Computed values

Crystal & Space group & Case & Functional & Remark & Result & experiment \\
\hline
triclinic Ac2CrTeO8 & P-1 & - & HSE06 & - & computed energy band gap 2.41 eV & - \\
InAl$_3$STe$_5$ & Cm & under 1.5 GPa pressure & rMS-RPBEl & - & reciprocal of the direction-averaged inverse hole effective mass 0.492 m0 & - \\
KPuO$_2$(AsO$_4$) & P$\bar{1}$ & - & r2SCAN & - & hole effective mass m$_h$* at 5° from [010] 6.7 m0; m*$_h$ (7° off [101]) 9.6 m0 & - \\
MgHgSe$_2$ & Pna2$_1$ & - & r2SCAN+rVV10 & - & n(Hg 5d) per atom summed over filled states 10; mercury 5d band centre (filled states only, valence band top at zero) -6.08 eV; n(Se 4p) per atom summed over filled states 5.2; selenium 4p band centre (filled states only, valence band top at zero) -1.88 eV & - \\
HgBeTe2 & I-42d & - & HSE06 & - & κ$_{ph}$(300 K) along a from HSE06 Boltzmann transport calculations 2.38 W/m-K; lattice thermal conductivity along the b axis at 300 K from the Boltzmann transport equation with HSE06 2.38 W/m-K; BTE-predicted c-direction phonon thermal conductivity κ$_{ph}$ at 300 K in HSE06 2.19 W/m-K; phonon mean free path at 50% cumulative lattice thermal conductivity at 300 K (BTE, HSE06) 160.2 nm; average lattice thermal conductivity without isotope scattering at 300 K from the Boltzmann transport equation using HSE06 2.33 W/m-K; fractional four-phonon scattering rate Γ$_4$/Γ$_{tot}$ of heat-carrying phonons at 300 K from the HSE06 Boltzmann transport equation (BTE) 19.0 % & - \\
Sr$_2$GeTe$_2$S$_2$ & P2$_1$/m & holes & HSE06 + SOC & - & S at carrier concentration 1e+18 cm⁻³ and T = 600 K 498 μV/K; S at carrier concentration 1e+19 cm⁻³ and T = 600 K 303 μV/K; S at carrier concentration 1e+20 cm⁻³ and T = 600 K 134 μV/K & - \\
La$_2$PtCuGe$_2$ & P$\bar{6}$m2 & - & r2SCAN & - & intraband plasma frequency 3.04 eV; rms band velocity at the Fermi level 4.19 ×10⁵ m/s; electrical resistivity times electron MFP 26.0 ×10⁻¹⁶ Ω m²; ħω_p,min 0.89 eV; maximum plasma frequency 3.67 eV; ρλ product along the best axis 18.3 ×10⁻¹⁶ Ω m² & - \\
SrMg$_2$Sb$_2$ & P$\bar{3}$m1 & - & r2SCAN+rVV10 & - & vibrational contribution to the free energy at 50 K 27 meV atom⁻¹; vibrational contribution to the free energy at 100 K 22 meV atom⁻¹; vibrational contribution to the free energy at 200 K 0.0 meV atom⁻¹; vibrational contribution to the free energy at 298 K -33 meV atom⁻¹; vibrational contribution to the free energy at 600 K -178 meV atom⁻¹; vibrational contribution to the free energy at 1000 K -429 meV atom⁻¹ & - \\
Sc$_3$Cu$_4$Sn$_2$Si$_2$ & Immm & - & r2SCAN & - & DOS at E$_F$ with SOC 0.19 per eV per atom & - \\
LuMn$_4$Al$_8$ & I4/mmm & - & r2SCAN & - & elastic shear modulus 85.2 GPa; Young's modulus (Y) 198 GPa; lateral contraction ratio ν 0.16; mass density 5.13 g/cm3; incompressibility K 97.7 GPa; elastic anisotropy index Aᵁ 0.10 & - \\
TcCl$_4$ & Pbca & at a temperature of 300 K & r2SCAN+rVV10 & - & phonon thermal conductivity 0.97 W/m-K; lattice thermal conductivity κ$_{pure}$ of isotopically pure material 1.0 W/m-K; phonon thermal conductivity for a grain size of 100 nm 0.82 W/m-K; phonon thermal diffusivity D$_{ph}$ 0.62 mm²/s; heat capacity at constant volume (C$_v$) 1.56 MJ/(m³ K); mode-heat-capacity-weighted average anharmonic linewidth as a percentage of frequency 1.8 & - \\
thortveitite-type Y$_2$Si$_2$O$_7$ & - & substitutional Na impurity at the Y site, site fraction 1/6 & r2SCAN+D3(BJ)-ATM & doubtful: it includes the strain energy of another functional's geometry & substitution energy 10.23 eV & - \\
La$_4$Ni$_3$Al$_{16}$ & P4/mmm & - & r2SCAN & - & n(La 5d) per atom summed over filled states 2.9; mean energy of the filled lanthanum 5d states measured from the Fermi level -2.65 eV; n(La 4f) per atom summed over filled states 0.2; mean energy of the filled lanthanum 4f states measured from the Fermi level -1.64 eV; n(Ni 3d) per atom summed over filled states 8.9; mean energy of the filled nickel 3d states measured from the Fermi level -2.53 eV & - \\
Gd2S3-type Sc$_2$O$_3$ & - & - & r2SCAN & - & ε(0) 30.4 & Sc2O3 (bixbyite, Ia-3): static permittivity = 14 \\
BaIn$_2$Sn$_2$ & I4/mmm & - & r2SCAN & - & n(Ba 5p) per atom summed over filled states 6.0; mean energy of the filled barium 5p states measured from the Fermi level -14.49 eV; n(In 5s) per atom summed over filled states 1.3; mean energy of the filled indium 5s states measured from the Fermi level -5.46 eV; n(In 5p) per atom summed over filled states 2.1; mean energy of the filled indium 5p states measured from the Fermi level -3.35 eV & - \\
Ta$_2$Ni$_2$Pt & P4/mbm & - & r2SCAN & - & ρλ along the worst axis 26.4 ×10⁻¹⁶ Ω m² & - \\
amorphous Sb$_{55}$Te$_{35}$Se$_{10}$ (at.%) & - & - & r2SCAN+rVV10 & a learned potential made the glass & harmonic specific heat at 500 K 0.207 J g⁻¹ K⁻¹; harmonic specific heat at 600 K 0.207 J g⁻¹ K⁻¹ & - \\
Pr$_2$NdPmN$_4$ & P2/m & - & HSE06 & 4f levels left out & computed E$_g$ (direct) 0.56 eV & - \\
Zn$_3$CrO$_6$ & R3 & - & OFR2 & - & volume 10.6 Å³/atom & - \\
TiAl28 & I-43m & - & r2SCAN & - & titanium electric field gradient (V$_{zz}$) 0.00 ×10²¹ V/m² & - \\
HfO$_2$ & - & H diffusing interstitially, monoclinic, charge state +1 & CCSD(T) embedded in RPA+ & this method missed its lab check & activation energy for migration in the (1 0 0) plane 0.57 eV & - \\
Mg$_3$ZnO$_4$ & P$\bar{6}$m2 & under 3 GPa pressure & PBEsol & - & lowest optical phonon frequency at Γ (imaginary shown as negative) 150.8 1/cm; average lattice thermal conductivity at 300 K 32.64 W/m-K; lattice thermal conductivity perpendicular to the c axis at 300 K 28.89 W/m-K; c-axis lattice thermal conductivity at 300 K 40.12 W/m-K; average κ$_L$ at 300 K (isotopically pure) 34.04 W/m-K & - \\
Ba$_4$Pb$_2$Zn$_4$B$_{14}$O$_{31}$ & P1 & - & r2SCAN & - & distance between the nearest boron and oxygen atoms 1.35 Å; distance between the nearest zinc and oxygen atoms 1.92 Å; distance between the nearest lead and oxygen atoms 2.23 Å; distance between the nearest barium and oxygen atoms 2.72 Å & - \\
NaLaMgPoO6 & P21/m & - & r2SCAN & - & distance between the nearest polonium and oxygen atoms 1.97 Å; distance between the nearest magnesium and oxygen atoms 2.00 Å; distance between the nearest sodium and oxygen atoms 2.38 Å; distance between the nearest lanthanum and oxygen atoms 2.40 Å & - \\
hexagonal K$_2$MnF$_6$ & - & - & r2SCAN+U & - & electron band mass 9.20 m0 & - \\
Lu$_{15}$ZrO$_{24}$ & C2 & - & r2SCAN & - & n(O 2p) per atom summed over filled states 4.9; mean energy of the filled oxygen 2p states measured from the Fermi level -6.84 eV & - \\
Pt$_3$Ge & C2/m & - & r2SCAN & - & unscreened plasma energy of the conduction electrons 1.85 eV; lowest unscreened intraband plasma energy over electric-field directions 1.63 eV; ħω of the lowest plasmon 23.79 eV; solar absorptance at zero transmittance 42 %; visible light transmittance of a 10 nm film 15 %; width of the photon-energy range with hyperbolic dispersion 0.00 eV & - \\
CaIn$_2$F$_8$ & C2/m & Ca antisite on the In site & r2SCAN with HSE06 band edges & further charges may be stable & 300 K emission peak width (FWHM) for capture of a CBM electron by the 0 charge state 1.01 eV & - \\
Nb$_3$Ru$_2$Ir & Cmmm & - & r2SCAN & - & DOS at E$_F$ 1.12 per eV per atom & - \\
orthorhombic Mg$_2$SiO$_4$(010)/cubic BAs(110) interface & - & - & r2SCAN+rVV10 & - & work of separation (WoS) 1.36 J/m²; shortest interatomic distance across the interface 1.45 Å; interfacial dipole shift -1.64 eV & - \\
Na3CoO4 & Fmm2 & - & r2SCAN+U & - & volume 12.6 Å³/atom & - \\
LaRh2Bi & Pnma & - & r2SCAN & - & computed energy band gap 0.00 eV & - \\